DFT results

HgBeS₂ (space group Pna2₁), holes in the valence band; r2SCAN+SOC; maximum PF/τ at room temperature with a Seebeck coefficient of at least 100 μV/K in magnitude 8.1 ×10¹⁰ W/(m K² s)
Al2BP2As (space group I-4m2); r2SCAN; lowest ω_opt(Γ) (< 0 if imaginary) 108.2 cm-1; isotropic average of the lattice thermal conductivity tensor at room temperature 30.16 W m-1 K-1; lattice thermal conductivity perpendicular to the c axis at room temperature 35.09 W m-1 K-1; mean κ_lat of the monoisotopic crystal at room temperature 30.32 W m-1 K-1
Pt(111) on a rutile-type SnO₂(101) substrate; r2SCAN+rVV10 (remark: this method failed a lab check: a work of adhesion's change between two substrates); ideal work of separation 1.73 J m-2; work of adhesion (capped at twice the metal surface energy) 1.73 J m-2; wetting angle 100 °
La4BiAs2P (space group P2/m); r2SCAN+rVV10 (remark: metallic, and in good metals electrons carry most of the heat); ratio of bulk modulus to shear modulus 1.65; P-wave velocity VP 4.36 km/s; transverse elastic wave velocity vt 2.52 km/s; average elastic wave velocity vm 2.80 km/s; T_Debye 267 K; lower limit of lattice thermal conductivity 0.53 W m-1 K-1
RhSi(111) (P2₁3) on top of SrMg₂As₂(0001) (P3̄m1); r2SCAN+rVV10 (remark: this method failed a lab check: work of separation); ideal work of separation 1.81 J m-2
Ba₂CuAu₃Sn₄ (space group P4̄m2); r2SCAN; volume 26 Å3/atom
SrLaMnFeO₆ (space group Pmma); r2SCAN+U; me*[010] 0.26 m₀; effective mass of electrons along the crystallographic a axis 3.3 m₀; effective electron mass in the c direction 27 m₀
TaIr (space group Cmcm); r2SCAN; magnetization M 0.0 Bohr magnetons per atom
Fe₂RhO₆ (space group P4₂/mnm); r2SCAN+U; ΔEf -1.2 eV/atom
FrNa2TaO4 (space group I-42m); r2SCAN; effective mass of electrons 0.49 m₀
SrCaW₂O₈ (space group I4̄m2); r2SCAN; average vibrational frequency of the strontium atoms 153 cm-1; average vibrational frequency of the calcium atoms 178 cm-1; average vibrational frequency of the tungsten atoms 197 cm-1; average vibrational frequency of the oxygen atoms 439 cm-1
BaSr₄Al₅Sn (space group P6̄m2); r2SCAN; optical reflectivity R at 450 nm 49 %; optical reflectivity R at 550 nm 54 %; optical reflectivity R at 633 nm 52 %; optical reflectivity R at 650 nm 51 %
Ir₄Ga₃Al (space group P4/mmm), (1 0 4)-oriented surface; r2SCAN; work function φ 5.1 eV
Ca3Mg2Ag (space group Cmmm); r2SCAN; ΔEf -0.1 eV/atom
Ti₅In₂O₂ (space group Imma); PBEsol; mean surface energy of the equilibrium morphology 1.51 J m-2; Wulff area fraction of the main facet family 26 %; flatness of the Wulff polyhedron 1.03; elongation of the Wulff shape 1.13; degree of sphericity of the equilibrium crystal habit 0.95; formation energy of a 5 nm nanoparticle -1.092 eV/atom
Ni₁₂CuGa₃ (space group P4/mmm); r2SCAN; EFG Vzz (Cu) -0.19 ×10²¹ V/m²; ηQ(Cu) 0.00; abs(CQ) for Cu 1.02 MHz; highest Cu NQR frequency 0.511 MHz